DFT results

r2SCAN+rVV10 gives Cs2TeS4 (C2/m) a mean Bader basin volume (Cs) of 37.0 Å³, a mean Bader basin volume (Te) of 34.4 Å³ and a mean Bader basin volume (S) of 29.0 Å³. r2SCAN+U+rVV10 predicts that Cl4CoTl (P-1) has a mean Bader basin volume (Tl) of 29.8 Å³, a mean Bader basin volume (Co) of 11.3 Å³ and a mean Bader basin volume (Cl) of 31.3 Å³. r2SCAN+U predicts that CuF9Mn2 (C2/m) has a mean Bader basin volume (Cu) of 8.4 Å³, a mean Bader basin volume (Mn) of 6.8 Å³ and a mean Bader basin volume (F) of 14.6 Å³. r2SCAN+U predicts that NbNpO6Tl (P-31c) has a mean Bader basin volume (Tl) of 31.6 Å³, a mean Bader basin volume (Np) of 14.5 Å³, a mean Bader basin volume (Nb) of 9.3 Å³ and a mean Bader basin volume (O) of 16.6 Å³. r²SCAN gives strontium hydride fluoride (P4/nmm) a mean Bader basin volume (Sr) of 18.1 Å³, a mean Bader basin volume (H) of 15.0 Å³ and a mean Bader basin volume (F) of 16.2 Å³. r²SCAN predicts that AgAuZr (P-6m2) has a mean Bader basin volume (Zr) of 15.1 Å³, a mean Bader basin volume (Ag) of 18.6 Å³ and a mean Bader basin volume (Au) of 21.9 Å³. r2SCAN+rVV10 gives Ag2AuBr8Cs (P-1) a mean Bader basin volume (Cs) of 42.3 Å³, a mean Bader basin volume (Ag) of 22.6 Å³, a mean Bader basin volume (Au) of 21.3 Å³ and a mean Bader basin volume (Br) of 33.5 Å³. r2SCAN+rVV10 gives C2H12O4S (P2_1/c) a mean Bader basin volume (C) of 11.2 Å³, a mean Bader basin volume (H) of 3.9 Å³, a mean Bader basin volume (O) of 18.6 Å³ and a mean Bader basin volume (S) of 15.3 Å³.